Task: estimate the DFT-r2SCAN result for the cobalt telluride Co2Te3 (space group R-3c, rhombohedral).
Answer: N(EF) including spin-orbit coupling 0.34 per eV per atom

Q: What does DFT-r2SCAN give for the Cr-Fe-Pt compound CrFe2Pt (space group I-4m2, tetragonal)?
A: The N(EF) including spin-orbit coupling is 0.76 per eV per atom and the cohesive energy Ec including the spin-orbit interaction is 4.62 eV/atom.

Task: estimate the DFT-r2SCAN result for the Mn-Pt-Zn compound MnPt5Zn2 (space group I4/mmm, tetragonal).
Answer: N(EF) including spin-orbit coupling 0.57 per eV per atom and cohesive energy Ec including the spin-orbit interaction 4.50 eV/atom

Task: estimate the DFT-r2SCAN result for the Y-Ni-Ir compound Y2NiIr (space group Fm-3m, cubic).
Answer: N(EF) including spin-orbit coupling 0.55 per eV per atom and cohesive energy Ec including the spin-orbit interaction 5.40 eV/atom

Task: estimate the DFT-r2SCAN result for IrCuGa4 (space group I41/amd).
Answer: N(EF) including spin-orbit coupling 0.37 per eV per atom

Task: estimate the DFT-r2SCAN result for LaPdAu3 (space group P21/m).
Answer: N(EF) including spin-orbit coupling 0.35 per eV per atom

Q: What does DFT-r2SCAN give for the V-Rh-Ir compound V2Rh3Ir3 (space group Pmmm, orthorhombic)?
A: The N(EF) including spin-orbit coupling is 0.47 per eV per atom and the cohesive energy Ec including the spin-orbit interaction is 6.01 eV/atom.

Q: What does r²SCAN+rVV10 give for Th4GeTe4 (space group C2/m, monoclinic)?
A: The N(EF) including spin-orbit coupling is 0.43 per eV per atom.

Q: What does DFT-r2SCAN give for the silver gold oxide Ag4AuO4 (space group I4/m, tetragonal)?
A: The N(EF) including spin-orbit coupling is 0.44 per eV per atom.

Task: estimate the DFT-r2SCAN result for the Co-Ir compound Co7Ir (space group Fm-3m, cubic).
Answer: N(EF) including spin-orbit coupling 0.69 per eV per atom and cohesive energy Ec including the spin-orbit interaction 4.84 eV/atom

Q: What does DFT-r2SCAN give for Ba2Ir3AgSn4 (space group P-4m2)?
A: The N(EF) including spin-orbit coupling is 0.70 per eV per atom.

Q: What does r²SCAN+U give for the calcium iron iridium oxide Ca2FeIrO6 (space group C2/m, monoclinic)?
A: The N(EF) including spin-orbit coupling is 0.26 per eV per atom.

Task: estimate the DFT-r2SCAN result for the Y-Sc-Pt compound YSc2Pt3 (space group P4/mmm, tetragonal).
Answer: N(EF) including spin-orbit coupling 0.60 per eV per atom and cohesive energy Ec including the spin-orbit interaction 5.85 eV/atom

Task: estimate the r²SCAN+rVV10 result for RbCr5Te8 (space group C2/m).
Answer: N(EF) including spin-orbit coupling 0.27 per eV per atom

Q: What does DFT-r2SCAN give for the Ta-V-W-Mo compound TaVWMo (space group F-43m, cubic)?
A: The N(EF) including spin-orbit coupling is 0.86 per eV per atom.

Task: estimate the DFT-r2SCAN result for Pa2CTe2 (space group C2/m, monoclinic).
Answer: N(EF) including spin-orbit coupling 0.40 per eV per atom